Simulation summary

Task: estimate the GGA-PBEsol result for tetragonal TiTaNiAu (space group #99).
Answer: conventional cell volume (4 atoms) 60.57 Å³ and volume per atom 15.14 Å³

Q: What does SevenNet-l3i5+D3(BJ) (machine-learned potential) give for γ-GaSe?
A: The unit cell volume (hexagonal axes, Z = 6) is 294.5 Å³.

Task: estimate the r²SCAN result for hexagonal PaNiSi (space group #194).
Answer: unit-cell volume 106.1 Å³ and number of atoms in the cell 6

Q: What does GGA-PBEsol give for CdZnTe2 (space group P3m1)?
A: The unit-cell volume is 124.2 Å³ and the number of formula units Z is 1.

Task: estimate the GGA-PBE result for bcc Ag.
Answer: cell volume 35.90 Å³ and number of atoms in the cell 2

Q: What does GGA-PBEsol give for orthorhombic HfNi2Si2 (space group #69)?
A: The unit cell volume (Z = 4) is 264.5 Å³.

Task: estimate the r²SCAN result for orthorhombic VPtSi (space group #62) (remark: not the ground state).
Answer: unit cell volume (12 atoms) 169.2 Å³ and volume per atom 14.10 Å³

Task: estimate the HSE result for monoclinic SrCaZn4Bi4 (space group #12).
Answer: volume of the unit cell (20 atoms) 572.5 Å³

Q: What does SevenNet-0 (machine-learned potential) give for rhombohedral PtAu2AgIn2 (space group #160)?
A: The unit cell volume (hexagonal axes, 18 atoms) is 398.7 Å³.

Task: estimate the vdW-DF2 result for trigonal InAlMo2O8 (space group #164).
Answer: cell volume V 208.0 Å³ and number of formula units Z 1

Q: What does GGA-PBE give for monoclinic NaY2CoO6 (space group #14)?
A: The volume of the unit cell is 233.4 Å³, the number of atoms in the cell is 20 and the volume per atom is 11.67 Å³.

Task: estimate the r²SCAN result for Ti6Al2C (space group Fm-3m).
Answer: cell volume 557.3 Å³, number of atoms in the cell 36 and volume per atom 15.48 Å³

Q: What does r²SCAN give for L12 ZrPt3?
A: The unit cell volume (4 atoms) is 65.07 Å³ and the volume per atom is 16.27 Å³.

Q: What does r2SCAN+D3(BJ)+SOC give for tetragonal Zn3TeN4 (space group #121)?
A: The cell volume (16 atoms) is 198.6 Å³ and the volume per atom is 12.41 Å³.

Task: estimate the r²SCAN result for Pb2CdH6 (space group I4/mmm).
Answer: cell volume V (Z = 2) 229.2 Å³

Q: What does PBEsol+SOC give for cubic TiNb (space group #221)?
A: The cell volume V (Z = 1) is 33.58 Å³ and the volume per atom is 16.79 Å³.

Q: What does MS-PBEl give for tetragonal Sc2FeAl4Sn2 (space group #139)?
A: The unit cell volume (18 atoms) is 342.9 Å³.

Q: What does GFN1-xTB (tight binding) give for Bi4Te3SSe2 (space group Pm)?
A: The volume of the conventional unit cell (10 atoms) is 272.6 Å³.

Q: What does r²SCAN give for LiHgPuO5 (space group C2/c)?
A: The unit-cell volume (Z = 4) is 468.5 Å³ and the volume per atom is 14.64 Å³.

Task: estimate the PET-OMAD-S (machine-learned potential) result for trigonal ZnHg5Te6 (space group #157).
Answer: unit cell volume 400.7 Å³ and number of atoms in the cell 12

Task: estimate the r²SCAN result for triclinic Pb2HgS2Se (space group #1).
Answer: conventional cell volume (Z = 1) 164.9 Å³

Task: estimate the EAM (force field) result for hexagonal WMoCo6 (space group #187).
Answer: cell volume 97.35 Å³ and number of formula units Z 1

Task: estimate the r²SCAN result for orthorhombic Y6ZnS4 (space group #63).
Answer: volume of the conventional unit cell (44 atoms) 1012 Å³ and volume per atom 22.99 Å³

Q: What does PET-MAD-S 1.6 (machine-learned potential) give for CdSnBe2Te4 (space group C2)?
A: The unit cell volume (16 atoms) is 463.2 Å³ and the volume per atom is 28.95 Å³.

Q: What does GGA-PBEsol give for tetragonal MoCo3Al2 (space group #123)?
A: The unit cell volume is 69.78 Å³ and the number of atoms in the cell is 6.

Q: What does r²SCAN give for orthorhombic LuCoC2 (space group #38)?
A: The unit-cell volume (Z = 2) is 90.56 Å³ and the volume per atom is 11.32 Å³.

Task: estimate the r²SCAN result for tetragonal MgCdZn2Te4 (space group #111).
Answer: unit-cell volume (8 atoms) 251.7 Å³

Task: estimate the r²SCAN result for tetragonal MnFe2Ga (space group #123) (remark: doubtful).
Answer: volume of the unit cell (4 atoms) 50.46 Å³ and volume per atom 12.61 Å³

Task: estimate the DFT-LDA result for cubic MnCrGa2 (space group #225).
Answer: conventional cell volume (16 atoms) 197.5 Å³

Task: estimate the GGA-PBEsol result for orthorhombic HgMnTe2 (space group #47) (remark: doubtful).
Answer: unit cell volume 100.9 Å³, number of formula units Z 1 and volume per atom 25.24 Å³

Q: What does DFT-LDA give for BP (space group P-6m2)?
A: The cell volume V (4 atoms) is 61.84 Å³ and the volume per atom is 15.46 Å³.

Q: What does r2SCAN+rVV10 give for trigonal CaLa2SbPo2 (space group #164)?
A: The cell volume V is 210.5 Å³ and the number of formula units Z is 1.